Computed values

formula & space group & theory & free-carrier plasma frequency [eV] & root-mean-square Fermi velocity [×10⁵ m/s] & figure of merit ρ_0λ [×10⁻¹⁶ Ω m²] & spin polarisation of the current [%] \\
\hline
TiCoPtIn & F-43m & r2SCAN meta-GGA & 1.99 & 3.14 & 40.2 & 89 \\